DFT results

Crystal  Symmetry  Functional  Result
CoRh2O4  Fd-3m  r²SCAN  volume of the conventional unit cell 614.3 Å³; number of atoms in the cell 56; volume per atom 10.97 Å³
lanthanum triiodide (LaI3)  P6_3/m  r²SCAN  volume of the conventional unit cell (8 atoms) 328.7 Å³